Calculated properties

compound & space group & functional & remark & result \\
\hline
α-PbO & P4/nmm & HSE06+D3 & - & magnetic moment per formula unit 0.00 μB \\
Ga2SbAs3 & P-3m1 & r2SCAN+rVV10 & - & total magnetic moment 0.00 μB/formula unit \\
Pb2FeWO6 & Fm-3m & r2SCAN meta-GGA & - & net magnetic moment 4.0 μB per formula unit \\
Nb2VO4 & C2/m & r2SCAN+U & the magnetic order is undecided & magnetic moment 2.00 μB per formula unit \\
KMn2Ti2O7 & Imm2 & r2SCAN+U & - & net moment per formula unit 0.00 μB \\
SrNiH6 & R-3m & r2SCAN meta-GGA & - & total magnetic moment 0.00 μB/formula unit \\
Hf2Ir & I4/mcm & r2SCAN meta-GGA & - & total spin moment 0.00 μB/formula unit \\
InGaAl2N4 & Pmn2_1 & r2SCAN+rVV10 & - & net moment 0.00 μB/formula unit \\
ZnMn4O8 & R-3m & DFT (PBEsol) & other calculations of this phase find no net moment & total moment μ_tot 10.28 μB per formula unit \\
CsAg2VSe3S & Ama2 & r2SCAN meta-GGA & - & total magnetic moment 0.00 μB/formula unit \\
KNa2AuO2 & Pnnm & r2SCAN meta-GGA & - & magnetic moment 0.00 μB/formula unit \\
WCoP & Pnma & DFT (PBE) & - & total moment μ_tot 0.00 μB per formula unit \\